crystal & symmetry & method & remark & result \\
\hline
Ba2Fe2OSe2F2 & #139 & PBEsol+SOC & other calculations of this phase find no net moment & magnetic moment 8.01 μB per formula unit \\
BiVO4 & #154 & DFT-r2SCAN & - & net magnetic moment 0.00 μB/formula unit \\
Rb2Ba4Si2O9 & #12 & DFT-r2SCAN & - & total magnetic moment 0.00 μB/formula unit \\
VNbSe4 & #14 & DFT-r2SCAN & another spin order may be lower & net moment 2.01 μB/formula unit \\
Fe2RuAl3 & P4/mmm & HLE17 & other calculations of this phase find no net moment & total spin moment per formula unit 4.13 μB \\
EuCd2P2 & #164 & DFT-PBE & - & total magnetic moment 6.99 μB/formula unit \\
Sr2ZnO2Cl2 & I4/mmm & HSEsol & - & net magnetisation per formula unit 0.00 Bohr magnetons \\
V9Mo2 & #12 & DFT-r2SCAN & - & total magnetic moment per formula unit 0.93 μB \\
RuFeCTe & Pmn21 & DFT-PBE & not the ground state & net moment per formula unit 1.36 μB \\
LiAg3Ru2O6 & #12 & DFT-HSE06 & other calculations of this phase find no net moment & total spin moment 4.00 μB/formula unit \\
Hf15RuGe16 & Cm & DFT-r2SCAN & - & total spin moment per formula unit 0.00 μB \\
LiCuS & #129 & HSEsol & - & magnetic moment 0.00 μB per formula unit \\
Sc4MgMn & #216 & DFT-r2SCAN & - & magnetic moment 0.64 μB/formula unit \\
NdCoSi3 & I4mm & DFT-r2SCAN & 4f moments left out & net magnetic moment 0.00 μB/formula unit \\
Ag2MgSiSe3S & #8 & DFT-r2SCAN & - & net magnetic moment 0.00 μB/formula unit \\
Pt2CuSi & #123 & DFT-r2SCAN & - & net magnetic moment 0.00 μB per formula unit \\